cubic Mn2TiSb (space group Fm-3m)
functional: DFT-r2SCAN
electron occupation of the 3d subshell per manganese atom: 5.8
centroid of the occupied Mn 3d PDOS (EF = 0): -2.69 eV
electron occupation of the 3d subshell per titanium atom: 3.1
centroid of the occupied Ti 3d PDOS (EF = 0): -1.76 eV
electron occupation of the 5s subshell per antimony atom: 1.5
centroid of the occupied Sb 5s PDOS (EF = 0): -11.20 eV

tetragonal Ag2GaSn (space group P4/mmm)
functional: DFT-r2SCAN
electron occupation of the 4d subshell per silver atom: 9.8
centroid of the occupied Ag 4d PDOS (EF = 0): -5.16 eV
electron occupation of the 4s subshell per gallium atom: 1.4
centroid of the occupied Ga 4s PDOS (EF = 0): -5.83 eV
electron occupation of the 4p subshell per gallium atom: 2.3
centroid of the occupied Ga 4p PDOS (EF = 0): -3.79 eV

monoclinic K2PaNpN4 (space group P2/m)
functional: DFT-r2SCAN
electron occupation of the 3p subshell per potassium atom: 6.0
VBM-referenced center of mass of the occupied K 3p partial DOS: -14.86 eV
electron occupation of the 6d subshell per protactinium atom: 1.9
VBM-referenced center of mass of the occupied Pa 6d partial DOS: -3.21 eV
electron occupation of the 5f subshell per protactinium atom: 1.6
VBM-referenced center of mass of the occupied Pa 5f partial DOS: -1.97 eV

trigonal Mg10ZnIn6 (space group P-31m)
functional: DFT-r2SCAN
electron occupation of the 3d subshell per zinc atom: 10
centroid of the occupied Zn 3d PDOS (EF = 0): -7.58 eV
electron occupation of the 5s subshell per indium atom: 1.7
centroid of the occupied In 5s PDOS (EF = 0): -5.56 eV
electron occupation of the 5p subshell per indium atom: 3.2
centroid of the occupied In 5p PDOS (EF = 0): -2.57 eV